monoclinic SrCa5Te6 [C2/m, No. 12]
functional: MACE-MPA-0 (machine-learned potential)
unit cell volume: 807.5 Å³
number of formula units Z: 2

K2Nd2PaSe6 [C2/m]
functional: r2SCAN+rVV10
unit cell volume: 720.5 Å³
number of formula units Z: 2
volume per atom: 32.75 Å³

CoNi2Ge2 [P212121]
functional: r2SCAN
unit cell volume (Z = 4): 248.8 Å³
volume per atom: 12.44 Å³

cubic BaZn [Pm-3m, No. 221]
functional: mBEEF
unit cell volume: 71.22 Å³
number of formula units Z: 1

tetragonal ordered Zn2PI0.5Br0.5 [I-4, No. 82]
functional: r2SCAN
unit cell volume (16 atoms): 393.6 Å³

ZrTiSe4 [P2/m]
functional: HSE06+D3(BJ)
unit cell volume (6 atoms): 132.1 Å³
volume per atom: 22.02 Å³

MoNi2 [Cmcm]
functional: SevenNet-l3i5 (machine-learned potential)
unit cell volume: 149.3 Å³
number of atoms in the cell: 12

tetragonal ScYAl2N4 [P4/mmm, No. 123]
functional: AM05
unit cell volume (Z = 1): 87.68 Å³

monoclinic Co8NiPt2 [Cm, No. 8]
functional: PBEsol
unit cell volume: 250.3 Å³
number of atoms in the cell: 22
volume per atom: 11.38 Å³

In5Al2N7 [C2]
functional: GFN1-xTB (tight binding)
unit cell volume: 441.0 Å³
number of atoms in the cell: 28

hexagonal rubidium auride (RbAu) [P63/mmc, No. 194]
functional: r2SCAN
unit cell volume (4 atoms): 149.8 Å³
volume per atom: 37.45 Å³

orthorhombic ZnInPO [Pmc21, No. 26]
functional: PBEsol
unit cell volume (8 atoms): 140.7 Å³
volume per atom: 17.59 Å³

Ti6PtGa [Pm-3]
functional: r2SCAN
unit cell volume (8 atoms): 128.1 Å³

trigonal CrFe2 [P-3m1, No. 164]
functional: r2SCAN
unit cell volume (Z = 1): 34.35 Å³
volume per atom: 11.45 Å³

rhombohedral Cu3TeSe3Cl [R3m, No. 160]
functional: r2SCAN+rVV10
unit cell volume (hexagonal axes): 536.4 Å³
number of formula units Z: 3

tetragonal Sr2MnO3F [I4mm, No. 107]
functional: r2SCAN
unit cell volume: 189.4 Å³
number of formula units Z: 2
volume per atom: 13.53 Å³